Compound, Space group, Functional, Constant-volume specific heat capacity at 298 K [J/(g K)]
Na2ZnCl4, Pnma, r2SCAN, 0.653
orthorhombic Rb2PdSe2, Immm, r2SCAN+rVV10, 0.278
wurtz-stannite Li2CdGeS4, -, r2SCAN, 0.532
Y3NS3, Pnma, r2SCAN, 0.410
K2NiF4-type Cs2CdCl4, I4/mmm, r2SCAN+rVV10, 0.326
monoclinic lithium trihydrogen selenite (Li(H2SeO3)(HSeO3)), Pc, r2SCAN, 0.693
delafossite KCeS2, -, r2SCAN+rVV10, 0.388
tetragonal Mg2GeSe4, I-42m, r2SCAN+rVV10, 0.370
half-Heusler YNiBi, -, r2SCAN, 0.202
rhombohedral bismuth nickel oxide (BiNiO3), R3, r2SCAN+U, 0.325
tetragonal Ga2AlSb3, I-4m2, r2SCAN+rVV10, 0.263
trigonal Li2CeBr6, P-31m, r2SCAN+rVV10, 0.341
orthorhombic Sr2Fe2O5, Ima2, r2SCAN+U, 0.500
ScNbCo2Bi2, Pmn21, r2SCAN, 0.208
monoclinic potassium aluminium tetrafluoride (KAlF4), P21/m, r2SCAN, 0.848
orthorhombic indium oxide hydroxide (InO(OH)), Pmn21, r2SCAN, 0.418